Within r²SCAN, SrHf(PO4)2 (space group P-3) is found to have a mean atomic volume of 13.7 Å^3/atom.